DFT-r2SCAN predicts that Ba3RhN3 (space group P6_3/m) has a logarithmic volume derivative of the magnetic moment of 1.54 and an inverse volume compressibility of 53.9 GPa.
r²SCAN+rVV10 with HSE06 band edges gives AlSb(110) on a Sr2NBr(10-14) substrate a ΔEv (AlSb relative to Sr2NBr) of 0.460 eV and a ΔEc (AlSb relative to Sr2NBr) of -0.865 eV.
r²SCAN+U shifted to the HSE06 gap gives RbNiVO4 (space group R-3) a refractive index extrapolated to infinite wavelength of 1.90, a clamped-ion dielectric permittivity ε(∞) of 3.61, a 589 nm refractive index of 1.95, an optical anisotropy Δn in the long-wavelength limit of 0.008, a birefringence at a wavelength of 589 nm of 0.003 and a constringence of 23.
BEEF-vdW predicts that VPbO2 (space group R-3m) (+2% uniaxial strain parallel to [11-20]) has a net magnetization of 0.4 μB/atom.
Boltzmann equation in r²SCAN predicts that dysprosium indate (space group P6_3cm) has a coherence fraction κC/(κP + κC) at 300 K from r2SCAN BTE calculations of 4.30 %, a lattice thermal conductivity anisotropy ratio κ_max/κ_min at 300 K (BTE, r2SCAN) of 1.16, a smallest principal value of the lattice thermal conductivity tensor at 300 K calculated with the r²SCAN functional of 11.62 W/(m K), an average relative linewidth ⟨Γ/ω⟩ at 300 K from the r2SCAN phonon Boltzmann equation of 1.81 % and a lattice thermal conductivity (κxx + κyy + κzz)/3 at 300 K (r2SCAN, BTE) of 12.24 W/(m K).
DFT-r2SCAN predicts that Ca2In (space group P6_3/mmc) has a shear modulus G of 14.2 GPa, a Young's modulus E of 36.9 GPa, a Poisson coefficient of 0.30, a density of 3.40 g/cm^3, an inverse volume compressibility of 30.4 GPa and a universal anisotropy index (5G_V/GR + KV/KR − 6) of 0.64.
PBE0 gives rock-salt yttrium monosulphide (space group Fm-3m) a Debye temperature TD of 357 K. Experiment gives it a Debye temperature of 358 K (single crystal, calorimetric, low-temperature specific heat).
DFT-r2SCAN gives SrGa2Al3 (space group C2/m) an EFG tensor eigenvalue Vzz for Sr of 0.70 ×10²¹ V/m², an EFG asymmetry parameter η at the Sr site of 0.82, an abs(CQ) for Sr of 5.14 MHz and a Sr NQR frequency ν_NQR (highest line) of 0.808 MHz.